Compound, Space group, Theory, Bulk modulus B_0 [GPa]
Ti4GeC2, #63, r2SCAN, 186
C16H12N2O6Zn, #2, r2SCAN+rVV10, 21
Al5Pd4Co, #123, r2SCAN, 172
HfGaTe, #129, r2SCAN, 92
YHSe, P-6m2, r2SCAN+rVV10, 90
Sr2ZrNbO6, Fm-3m, r2SCAN, 177
GaNiRuMg, #216, PBEsol, 161
PdIrFe2, #166, r2SCAN, 213